First-principles data

HSE gives Ca on Hf's site next to La on Hf's site in monoclinic HfO2 in P21/c (remark: the host may rearrange around Ca_Hf–La_Hf(-1)) a transition level ε(-/3-) measured from the VBM of 1.79 eV and a transition level ε(-/3-) measured down from the CBM of 3.90 eV. r2SCAN with the coupling to phonons gives VCoB3 in Cmcm (spin-orbit: if heavy) a Sommerfeld coefficient γ (r2SCAN, SOC-corrected where applicable) of 4.96 mJ/(mol K²). r2SCAN with HSE06 band edges gives a La_i center in LaO6Y3 in C2 (at the allowed chemical potentials that minimize its formation energy) a defect formation energy E^f for a mid-gap Fermi level of 0.49 eV. HSE predicts that the (010) surface of HgCdSe2 in Pmn21 (ending in half a plane of HgSe over CdSe, from the bulk band edges) has a surface electron affinity of 5.70 eV. r2SCAN with HSE06 band edges gives Fe on Dy's site in A-type Dy2O3 (remark: 4f levels left out) a transition level ε(0/-) measured from the VBM of 2.76 eV, a transition level ε(0/-) measured down from the CBM of 2.99 eV, a transition level ε(-/2-) measured from the VBM of 4.81 eV, a transition level ε(-/2-) measured down from the CBM of 0.94 eV, a transition level ε(2-/3-) measured from the VBM of 5.12 eV and a transition level ε(2-/3-) measured down from the CBM of 0.63 eV. r2SCAN+U gives Co3NiO16P4 in Pm a bulk modulus of 66 GPa. r²SCAN gives Ga3PdZr2 in Cm a D(EF) of 0.43 per eV per atom. r2SCAN+rVV10 predicts that a 2D slab of BiGeScTe4 in R3m (number of layers: 1) has a directional harmonic mean hole mass ⟨1/mh*⟩⁻¹ of 0.386 m0. r2SCAN+rVV10 gives Cl8K2Po in C2/m an effective mass of electrons of 8.00 m0. r2SCAN+rVV10 predicts that GaGeSe3 in P-31m has a mean Ga on-site force constant of 77 N/m, a mean Ge on-site force constant of 233 N/m and a mean Se on-site force constant of 115 N/m. r²SCAN predicts that F12Hg3Rb5 in P-62m has a net spin moment of 0.05 μB/atom. r2SCAN+U+rVV10 predicts that KYVBr6 in P-31c has a ⟨μ_spin(V)⟩ including induced moments of 3 Bohr magnetons.